DFT results

Q: What does r²SCAN give for Ba3Pd4As4 (space group Pmmm)?
A: The ε″ (interband, 0.5 eV) is 30, the ε″ (interband, 0.75 eV) is 17, the ε″ (interband, 1 eV) is 12, the ε″ (interband, 1.25 eV) is 9.6, the ε″ (interband, 1.5 eV) is 11 and the ε″ (interband, 2 eV) is 7.8.

Task: estimate the HSE06 result for K2MgPu2Se6 (space group C2/m).
Answer: calculated direct band gap 1.33 eV

Q: What does r²SCAN+U give for HoCrO3 (space group Pnma) (at a temperature of 600 K)?
A: The a-axis phonon thermal conductivity κph is 4.7 W/(m·K), the κ_lat (b axis) is 4.2 W/(m·K) and the lattice part of the thermal conductivity along c is 4.3 W/(m·K).

Task: estimate the r²SCAN result for Pd5Cu (space group C2/m).
Answer: EFG tensor eigenvalue Vzz for Cu -0.44 ×10²¹ V/m², η of the EFG at Cu 0.01, size of the Cu NMR quadrupolar coupling CQ 2.34 MHz and highest nuclear quadrupole resonance frequency of copper 1.17 MHz

Task: estimate the r²SCAN result for MoPdPt (space group Pmmm).
Answer: unscreened Drude plasma frequency ħω_p 5.57 eV, lowest unscreened intraband plasma energy over electric-field directions 3.93 eV, opaque-surface solar absorptance α_sol 34 %, daylight transmittance of a 10 nm film 11 %, spectral width of the indefinite-permittivity range 0.00 eV and mean imaginary part of the interband dielectric function from 800 to 2500 nm 46

Q: What does r²SCAN+rVV10 give for HgN2I2 (space group C2/m)?
A: The E_hull is 38 meV per atom, the E_coh is 2.83 eV per atom, the crystal density is 5.15 g/cm3 and the E_form (SOC) is -0.176 eV per atom.

Task: estimate the r²SCAN result for Sc6Sb2P (space group P-62m).
Answer: heat of formation -0.98 eV per atom

Q: What does HISS+SOC give for BeZn2S3 (space group Imm2)?
A: The calculated E_gap is 4.55 eV.

Q: What does r²SCAN give for CaRhIn6 (space group P4/mmm)?
A: The CIE L* is 83, the CIELAB a* is -1, the b* coordinate in CIELAB colour space is -1 and the CIELAB chroma C* is 1.

Task: estimate the HSE06 result for MoPb2 (space group I4/mcm).
Answer: heat of formation 0.38 eV per atom

Q: What does r²SCAN give for SrCa2Zn2Ga2 (space group R-3m)?
A: The ρ × λ (worst axis) is 45.9 ×10⁻¹⁶ Ω m².

Task: estimate the r²SCAN result for Zr2Ir3Al9 (space group Cmcm).
Answer: elastic shear modulus 110 GPa, elastic modulus (E) 267 GPa, Poisson's coefficient ν 0.22, crystal density 7.54 g/cm3, bulk modulus B 159 GPa and universal elastic anisotropy index 0.01